Simulation summary

orthorhombic MnPoO<sub>3</sub> in Pnma (start: HSE06) was studied in G0W0@HSE06, where its G₀W₀(HSE06) fundamental gap equals 3.86 eV, its smallest direct QP gap between same-spin bands from one-shot GW on HSE06 equals 4.02 eV, its energy separation between spin-up and spin-down conduction band minima from one-shot GW on HSE06 equals 0.00 eV and its VBM spin splitting (G0W0, HSE06 starting point) equals 0.00 eV.